Computed values

Q: What does r2SCAN+rVV10 give for RbKHg2Br6 [R3]?
A: The energy above the convex hull is 47 meV per atom, the atomization energy per atom is 2.31 eV atom⁻¹, the calculated density is 5.14 g/cc and the formation energy per atom including spin-orbit coupling is -1.094 eV atom⁻¹.

Task: estimate the r2SCAN+U result for NaCaNpBr₆ [P3̄1c, trigonal].
Answer: energy above the convex hull 27 meV per atom and calculated density 4.20 g/cc

Q: What does r2SCAN+U give for Fe6O5F7 [P1]?
A: The energy above the convex hull is 43 meV per atom and the calculated density is 4.53 g/cc.

Task: estimate the r2SCAN+rVV10 result for KHg₂SnBr₈ [P1̄, triclinic].
Answer: energy above the convex hull 87 meV per atom, atomization energy per atom 2.28 eV atom⁻¹, calculated density 5.02 g/cc and formation energy per atom including spin-orbit coupling -0.794 eV atom⁻¹

Task: estimate the r2SCAN+rVV10 result for PtGa2Cl8 [C2/m].
Answer: energy above the convex hull 19 meV per atom, atomization energy per atom 3.20 eV atom⁻¹, calculated density 3.52 g/cc and formation energy per atom including spin-orbit coupling -1.137 eV atom⁻¹

Q: What does r2SCAN+U give for RbMnHP₃O₁₀ [C2/c, monoclinic]?
A: The energy above the convex hull is 0.0 meV per atom and the calculated density is 2.97 g/cc.

Task: estimate the r2SCAN+rVV10 result for LiMnPa₂Se₆ [R3, rhombohedral].
Answer: energy above the convex hull 83 meV per atom, atomization energy per atom 4.85 eV atom⁻¹, calculated density 6.34 g/cc and formation energy per atom including spin-orbit coupling -1.358 eV atom⁻¹

Q: What does r2SCAN+rVV10 give for C₁₂H₁₁NO₃S₂ [P2₁, monoclinic]?
A: The energy above the convex hull is 282 meV per atom, the atomization energy per atom is 4.88 eV atom⁻¹ and the calculated density is 1.47 g/cc.

Task: estimate the r2SCAN+rVV10 result for Gd(NH3)Br3 [P-1].
Answer: energy above the convex hull 11 meV per atom, atomization energy per atom 3.86 eV atom⁻¹ and calculated density 4.06 g/cc

Task: estimate the r2SCAN+rVV10 result for Fr4ZnBi2 [C2221].
Answer: energy above the convex hull 0.0 meV per atom, calculated density 6.42 g/cc and formation energy per atom including spin-orbit coupling -0.471 eV atom⁻¹

Q: What does r2SCAN+rVV10 give for Fr5CuBi2 [R-3m]?
A: The energy above the convex hull is 28 meV per atom, the calculated density is 6.99 g/cc and the formation energy per atom including spin-orbit coupling is -0.385 eV atom⁻¹.

Task: estimate the r2SCAN meta-GGA result for beta-YF3-type GdF₃.
Answer: energy above the convex hull 0.0 meV per atom, atomization energy per atom 6.08 eV atom⁻¹ and calculated density 7.08 g/cc
Experiment gives GdF3 (Pnma) a density of 7.047 g/cm³ (orthorhombic YF3 type, X-ray density, X-ray diffraction).

Q: What does r2SCAN+rVV10 give for C₂₃H₄₀N₂O₅ [P1, triclinic]?
A: The energy above the convex hull is 114 meV per atom, the atomization energy per atom is 4.48 eV atom⁻¹ and the calculated density is 1.18 g/cc.

Task: estimate the r2SCAN meta-GGA result for CaCuMg14O16 [P4/mmm].
Answer: energy above the convex hull 55 meV per atom, atomization energy per atom 5.15 eV atom⁻¹ and calculated density 3.77 g/cc

Q: What does r2SCAN meta-GGA give for SbP₄O₁₂ [P1̄, triclinic]?
A: The energy above the convex hull is 48 meV per atom, the atomization energy per atom is 4.98 eV atom⁻¹, the calculated density is 3.12 g/cc and the formation energy per atom including spin-orbit coupling is -2.030 eV atom⁻¹.

Task: estimate the r2SCAN+U result for Ba2Fe2O5 [C2/c].
Answer: energy above the convex hull 21 meV per atom and calculated density 5.30 g/cc

Task: estimate the r2SCAN+U result for RaSrCo₂O₆ [Amm2, orthorhombic] (remark: One compound that might be among its lowest competing phases, Ra8Co7O21 (structure by analogy, space group Fdd2, with 72 atoms in its primitive cell), went uncalculated, so the energy above the hull may be too low).
Answer: energy above the convex hull 38 meV per atom

Q: What does r2SCAN+U give for CuZn₂WO₆ [P1, triclinic]?
A: The energy above the convex hull is 78 meV per atom and the calculated density is 7.19 g/cc.

Q: What does r2SCAN+rVV10 give for KBiSnI₆ [P312, trigonal]?
A: The energy above the convex hull is 32 meV per atom, the atomization energy per atom is 2.49 eV atom⁻¹, the calculated density is 4.61 g/cc and the formation energy per atom including spin-orbit coupling is -0.705 eV atom⁻¹.

Q: What does r2SCAN meta-GGA give for ErPaV2O8 [I-4] (remark: 4f levels left out)?
A: The energy above the convex hull is 60 meV per atom, the calculated density is 7.42 g/cc and the net magnetisation without the 4f contribution is 2 μB per formula unit.

Q: What does r2SCAN+U give for V2O3F [Amm2]?
A: The energy above the convex hull is 1 meV per atom and the calculated density is 4.39 g/cc.
When V2O3F (rutile, P42/mnm) is measured, the density is 4.57 g/cm³ (X-ray density, X-ray cell).

Task: estimate the r2SCAN+U result for Li2Mn3SnO8 [Cmc21].
Answer: energy above the convex hull 11 meV per atom, calculated density 4.88 g/cc and formation energy per atom including spin-orbit coupling -2.072 eV atom⁻¹

Q: What does r2SCAN meta-GGA give for Pb₂GdTaO₆ [C2/m, monoclinic]?
A: The energy above the convex hull is 69 meV per atom, the atomization energy per atom is 6.00 eV atom⁻¹, the calculated density is 9.61 g/cc and the formation energy per atom including spin-orbit coupling is -2.471 eV atom⁻¹.

Task: estimate the r2SCAN+rVV10 result for C₈H₁₄I₂N₂ [Cmce, orthorhombic].
Answer: energy above the convex hull 136 meV per atom, atomization energy per atom 4.28 eV atom⁻¹, calculated density 2.22 g/cc and formation energy per atom including spin-orbit coupling -0.167 eV atom⁻¹